Q: What does HSE06 give for the (11-20) face of KN3 [R-3m, No. 166] (8.3 Å film)?
A: The calculated Eg is 4.8 eV.

Task: estimate the r2SCAN+rVV10 result for Rb6I2BrCl2 [C2/m, No. 12].
Answer: electron population outside the atomic regions per formula unit 0.48

Q: What does HSE06 give for CaZrO3 [Pbam, No. 55]?
A: The calculated direct band gap is 5.33 eV and the calculated Eg (with SOC) is 5.33 eV.

Task: estimate the r2SCAN+rVV10 result for BiGaCl4 [C2/c, No. 15].
Answer: average volume per atom 31 A^3/atom

Q: What does B3PW91 give for PbCl4 [C2/c, No. 15] (at 3 GPa)?
A: The calculated Eg (direct) is 2.951 eV.

Task: estimate the PBEsol result for ZrNiB4 [Cmmm, No. 65].
Answer: N(E) within ~0.4 eV of EF 0.299 states/eV per atom

Task: estimate the r2SCAN result for the (111) face of LaPtSi2 [Cmcm, No. 63].
Answer: surface energy per unit area 1.3 J/m²

Q: What does r2SCAN give for iridium-193 Mössbauer spectra of SrIrAl4 [Cmcm, No. 63]?
A: The Ir Mössbauer isomer shift with respect to iridium metal is 1.27 mm/s.

Q: What does HSE06 give for PtBiS [P213, No. 198]?
A: The calculated Eg is 0.0 eV.

Task: estimate the r2SCAN+U result for BiCu2RuO6 [C2/c, No. 15].
Answer: occupation n_6s per Bi atom 1.6, centroid of the occupied Bi 6s PDOS (E_VBM = 0) -9.25 eV, occupation n_6p per Bi atom 1.5, centroid of the occupied Bi 6p PDOS (E_VBM = 0) -4.00 eV, occupation n_3d per Cu atom 9.2 and centroid of the occupied Cu 3d PDOS (E_VBM = 0) -3.86 eV

Q: What does r2SCAN give for Ti4GaC2Se [P-6m2]?
A: The EFG tensor eigenvalue Vzz for Se is 6.61 ×10²¹ V/m² and the selenium electric field gradient (EFG) asymmetry parameter is 0.00.

Task: estimate the PET-OMat-S (machine-learned potential) result for HfCo2P2 [P-3m1, No. 164].
Answer: K0 177 GPa

Q: What does HSE06 give for AgCuHgSiS4 [I-4, No. 82]?
A: The calculated max. energy gap near EF is 1.469 eV and the calculated E_LUMO − E_HOMO is 1.469 eV.

Task: estimate the r2SCAN result for NiPdGe [P4/nmm].
Answer: interband ε2 at 3 eV 13 and interband ε2 at 5 eV 7.9

Task: estimate the r2SCAN+rVV10 result for KScSiSe4 [P21/m].
Answer: EFG tensor eigenvalue Vzz for K 0.82 ×10²¹ V/m², potassium electric field gradient (EFG) asymmetry parameter 0.70, magnitude of the K quadrupole coupling constant 1.20 MHz, highest NQR transition frequency for K 0.648 MHz, EFG tensor eigenvalue Vzz for Sc -3.00 ×10²¹ V/m² and scandium electric field gradient (EFG) asymmetry parameter 0.87

Q: What does HSE06 give for W2CrMn [Fm-3m] (on the lattice of Nb2CrMn)?
A: The magnetic moment per atom is 0.5 Bohr magnetons per atom.

Q: What does PBEsol give for Lu2ScInO [P4/mmm, No. 123]?
A: The elastic stiffness constant C33 is 163.9 GPa, the elastic stiffness constant C44 is 58.95 GPa, the Hill-averaged Poisson ratio is 0.268, the longitudinal sound velocity vl (polycrystalline) is 4.303 km/s, the transverse acoustic velocity vT in polycrystalline form is 2.424 km/s and the Debye temperature from elastic wave velocities is 303.1 K.

Q: What does r2SCAN+rVV10 give for KVPS5 [C2/m, No. 12]?
A: The me*[010] is 1.7 mₑ.

Q: What does r2SCAN give for Ba2GeO4 [P21/m]?
A: The F_vib including zero-point energy at 50 K is 53 meV per atom, the F_vib including zero-point energy at 100 K is 49 meV per atom, the F_vib including zero-point energy at 200 K is 33 meV per atom, the F_vib including zero-point energy at 298 K is 8 meV per atom, the F_vib including zero-point energy at 600 K is -107 meV per atom and the F_vib including zero-point energy at 1000 K is -315 meV per atom.

Q: What does r2SCAN+rVV10 shifted to the HSE06 gap give for RbMgPuSe3 [Cmcm, No. 63]?
A: The refractive index at 589 nm for light polarized along a is 2.28, the index of refraction along b at a wavelength of 589 nm is 2.08 and the index of refraction along c at a wavelength of 589 nm is 2.22.

Q: What does r2SCAN give for Fe5Co [P-1, No. 2]?
A: The E_f is -0.1 eV atom⁻¹.

Q: What does r2SCAN shifted to the HSE06 gap give for Sr3(SeO3)2Cl2 [C2]?
A: The index of refraction at 589 nm for light polarized 11° from the c-axis is 1.71, the index of refraction along b at a wavelength of 589 nm is 1.80 and the n(589 nm) at 17° from the a axis is 1.82.

Task: estimate the r2SCAN+rVV10 result for AlPS4 [P-42c, No. 112].
Answer: calculated direct band gap 3.30 eV

Task: estimate the r2SCAN result for Sc_Ni substitutional defect at the interface between NiSi2(001) and Si(001) (1.69×10¹⁴ per cm²) (remark: another sort of site lies lower; a lone dopant may differ; an idealized interface; this method failed its lab check).
Answer: interstitial energy in the silicon interior with respect to the main interface site 1.79 eV, substitutional site energy on the Ni site at the interface, relative to the main interface site 0.00 eV, interfacial interstitial energy relative to the main interface site -0.86 eV, total energy with the impurity replacing Ni in the first atomic layer of NiSi2 minus that with it at the main interface site 1.04 eV, relative energy (Si site in the 2nd atomic layer of NiSi2 vs. main interface site) -0.79 eV and energy change on moving the impurity from the main interface site to the Ni site in the bulk of NiSi2 2.18 eV